First-principles data

DFT-r2SCAN predicts that MnNiGa (P-62m) has a unit cell volume (9 atoms) of 120.1 Å³.
DFT-PBEsol predicts that Zr4Rh4As3P (P-43m) has a conventional cell volume of 216.4 Å³ and a number of formula units Z of 1.
HSE12s gives HfPd5 (Cmmm) a cell volume (Z = 2) of 186.8 Å³.
SevenNet-l3i5 (machine-learned potential) predicts that Ca2Zr2SO5 (Pmn21) has a unit cell volume of 297.7 Å³ and a number of formula units Z of 2.
PBEsol+U predicts that LiNiO6I (P312) has a cell volume V (9 atoms) of 96.95 Å³ and a volume per atom of 10.77 Å³.
DFT-PBEsol predicts that Ir3Zn (I4/mmm) has a conventional cell volume (Z = 2) of 110.5 Å³ and a volume per atom of 13.81 Å³.
DFT-PBE gives Ni6SbS2 (I4mm) a unit cell volume (18 atoms) of 242.0 Å³.
DFT-r2SCAN predicts that L10 NiCu has a volume of the unit cell (2 atoms) of 21.78 Å³ and a volume per atom of 10.89 Å³.